We ran r2SCAN+rVV10 on sodium aluminum telluride (Na3AlTe3) (P21/c, No. 14) and found that its elastic constant (C11) is 31.9 GPa, its elastic constant (C12) is 11.2 GPa, its elastic constant (C13) is 14.6 GPa, its elastic constant (C22) is 30.8 GPa, its elastic constant (C23) is 14.2 GPa and its elastic constant (C33) is 32.8 GPa.
When monolayer GaTe on Ni(100) is calculated with r2SCAN+rVV10, the unrelaxed work of separation is 1.39 J/m², the spacing is 2.24 Å, the work function of the contact is 5.07 eV and the change of vacuum level on adding the sheet is -0.783 eV.
When GdZnAl intermetallic (P63/mmc, No. 194) is calculated with r2SCAN, the absorption of a small sphere in water (400 to 700 nm) is 17 μm²/μm³ and the absorption of a small sphere in water (700 to 1350 nm) is 6.1 μm²/μm³.
When gallium interstitial migration in wurtzite AlN (3+ charge state) is calculated with HSE06 (remark: this method missed its lab check), the migration barrier (within the (0 0 1) plane) is 1.45 eV.
We ran vdW-DF3-opt1 on MgCd3S2Te2 (Cm) and found that its volume is 28.6 Å³/atom.
We ran PBEsol on MoRhCo2 (P3m1) and found that its bulk modulus is 230 GPa.
We ran r2SCAN on Mg2ZnInGa intermetallic (P21/m, No. 11) and found that its formation energy is -0.09 eV/atom.
When HfV2O4(OH)2 (Pnma) is calculated with r2SCAN+U, the density is 5.60 g/cm³.
We ran r2SCAN+rVV10 on tetragonal Nb5Si3(100) on top of ε-ZnO2H2(101) and found that its shortest distance across is 2.09 Å and its interface dipole is 0.0705 eV.
When Cr6GaAl intermetallic (Pm-3, No. 200) is calculated with r2SCAN, the field gradient Vzz (Cr) is -0.69 ×10²¹ V/m², the field gradient's asymmetry (Cr) is 0.77, the quadrupole coupling size (Cr) is 2.49 MHz, the highest NQR line (Cr) is 1.36 MHz, the field gradient Vzz (Ga) is 2.69 ×10²¹ V/m² and the field gradient's asymmetry (Ga) is 0.00.
We ran r2SCAN on strontium cerium hydride (SrCeH5) (Cc, No. 9) and found that its density is 4.34 g/cm³, its energy above competing phases is 10 meV/atom and its cohesive energy is 3.14 eV/atom.
We ran r2SCAN on yttrium nickel arsenide (YNi6As4) (P-6m2, No. 187) and found that its states at the Fermi level per eV per atom of its element (Y 4d) is 0.31, its states at the Fermi level per eV per atom of its element (Ni 3d) is 0.50, its states at the Fermi level per eV per atom of its element (As 4s) is 0.061 and its states at the Fermi level per eV per atom of its element (As 4p) is 0.29.